DFT results

| crystal | functional | remark | result |
|---|---|---|---|
| Hf31.4Nb1.7O66.9 glass | r²SCAN+rVV10 | a learned potential made the glass | harmonic heat capacity at 500 K 0.326 J/(g K); harmonic heat capacity at 600 K 0.337 J/(g K) |
| silver-germanium-tellurium-sulfur glass (15 at.% Ag, 9 at.% Ge, 56 at.% Te and 20 at.% S) | r²SCAN+rVV10 | a learned potential made the glass | harmonic heat capacity at 500 K 0.244 J/(g K); harmonic heat capacity at 600 K 0.245 J/(g K) |
| SiN0.111 glass (2.432 g/cc) | r²SCAN+rVV10 | a learned potential made the glass | harmonic heat capacity at 500 K 0.844 J/(g K); harmonic heat capacity at 600 K 0.869 J/(g K) |
| amorphous Si84Zr16 oxynitride with 29% N | r²SCAN+rVV10 | a learned potential made the glass | harmonic heat capacity at 100 K 0.211 J/(g K); harmonic heat capacity at 150 K 0.343 J/(g K); harmonic heat capacity at 200 K 0.457 J/(g K); harmonic heat capacity at 250 K 0.554 J/(g K); harmonic heat capacity at 300 K 0.635 J/(g K); harmonic heat capacity at 400 K 0.756 J/(g K) |
| BN:H glass (49 at.% B, 21 at.% N and 30 at.% H, 2.651 g/cc) | r²SCAN+rVV10 | a learned potential made the glass; the glass is under strong stress | harmonic heat capacity at 100 K 0.117 J/(g K); harmonic heat capacity at 150 K 0.293 J/(g K); harmonic heat capacity at 200 K 0.506 J/(g K); harmonic heat capacity at 250 K 0.732 J/(g K); harmonic heat capacity at 300 K 0.953 J/(g K); harmonic heat capacity at 400 K 1.34 J/(g K) |
| amorphous As26Se43S31 | r²SCAN+rVV10 | a learned potential made the glass | harmonic heat capacity at 500 K 0.383 J/(g K); harmonic heat capacity at 600 K 0.386 J/(g K) |
| In29.6W6.5O63.9 glass | r²SCAN+rVV10 | a learned potential made the glass | harmonic heat capacity at 100 K 0.160 J/(g K); harmonic heat capacity at 150 K 0.228 J/(g K); harmonic heat capacity at 200 K 0.280 J/(g K); harmonic heat capacity at 250 K 0.318 J/(g K); harmonic heat capacity at 300 K 0.345 J/(g K); harmonic heat capacity at 400 K 0.380 J/(g K) |
| gallium-tellurium glass (11 at.% Ga and 89 at.% Te) | r²SCAN+rVV10 | a learned potential made the glass | harmonic heat capacity at 100 K 0.172 J/(g K); harmonic heat capacity at 150 K 0.188 J/(g K); harmonic heat capacity at 200 K 0.196 J/(g K); harmonic heat capacity at 250 K 0.199 J/(g K); harmonic heat capacity at 300 K 0.201 J/(g K); harmonic heat capacity at 400 K 0.203 J/(g K) |
| amorphous Ga9Se91 | r²SCAN+rVV10 | a learned potential made the glass | harmonic heat capacity at 500 K 0.314 J/(g K); harmonic heat capacity at 600 K 0.315 J/(g K) |
| arsenic-tellurium-selenium glass (35 at.% As, 60 at.% Te and 5 at.% Se) | r²SCAN+rVV10 | a learned potential made the glass | harmonic heat capacity at 100 K 0.184 J/(g K); harmonic heat capacity at 150 K 0.208 J/(g K); harmonic heat capacity at 200 K 0.218 J/(g K); harmonic heat capacity at 250 K 0.223 J/(g K); harmonic heat capacity at 300 K 0.226 J/(g K); harmonic heat capacity at 400 K 0.229 J/(g K) |
| Hf16.5Zr8.4Si6.6Al5.1O48.8N14.6 glass | r²SCAN+rVV10 | a learned potential made the glass | harmonic heat capacity at 100 K 0.136 J/(g K); harmonic heat capacity at 150 K 0.209 J/(g K); harmonic heat capacity at 200 K 0.269 J/(g K); harmonic heat capacity at 250 K 0.316 J/(g K); harmonic heat capacity at 300 K 0.352 J/(g K); harmonic heat capacity at 400 K 0.400 J/(g K) |
| Si28.6B8.5O48.4N14.5 glass | r²SCAN+rVV10 | a learned potential made the glass | harmonic heat capacity at 100 K 0.243 J/(g K); harmonic heat capacity at 150 K 0.396 J/(g K); harmonic heat capacity at 200 K 0.531 J/(g K); harmonic heat capacity at 250 K 0.648 J/(g K); harmonic heat capacity at 300 K 0.748 J/(g K); harmonic heat capacity at 400 K 0.903 J/(g K) |